| Formula | Space group | Method | Isochoric heat capacity C_V at T = 50 K [J/(mol K)] | Isochoric heat capacity C_V at T = 100 K [J/(mol K)] | Isochoric heat capacity C_V at T = 200 K [J/(mol K)] | Isochoric heat capacity C_V at T = 298 K [J/(mol K)] | Isochoric heat capacity C_V at T = 600 K [J/(mol K)] | Isochoric heat capacity C_V at T = 1000 K [J/(mol K)] |
|---|---|---|---|---|---|---|---|---|
| Y2Ti2O5S2 | I4/mmm | r2SCAN | 29 | 96 | 183 | 222 | 258 | 268 |